Calculated properties

## TiW (100) [bcc (100)]/AuSn (10-11)
r2SCAN+rVV10 results
work of separation (WoS): 3.35 J/m2
smallest cross-interface atomic separation: 2.69 Å
Φ(TiW) − Φ(AuSn): -0.44 eV

## NaTa3O8 in Ibam, no. 72, point defect Na_Ta, lattice site 8j, frac. coords. 0.24 0.26 0, grown under conditions where the defect forms most readily
r2SCAN with HSE06 band edges results
ΔEf(q = -4) with the Fermi energy at the VBM: 13.66 eV

## MnScCr2Se6 in R3
r²SCAN results
average Bader volume of Mn: 11.2 Å3
average Bader volume of Sc: 10.6 Å3
average Bader volume of Cr: 11.1 Å3
average Bader volume of Se: 28.3 Å3

## Pb4Zr3TiO12 in P1, N on O's site, site 1a at 0.03 0.38 0.02
r2SCAN with HSE06 band edges results
remark: further charges may be stable
E_ZPL (electron capture, initial charge 0): 2.89 eV
Franck-Condon shift dFC for capture of an electron by a center of charge 0: 0.87 eV
average phonon energy ⟨ħω⟩ for electron trapping at a defect of charge 0: 50 meV
classical electron capture barrier ΔEb (initial charge 0): 1.16 eV
emission peak energy for radiative electron capture in charge state 0: 2.01 eV
emission bandwidth at 300 K for electron capture by a center of charge 0: 0.57 eV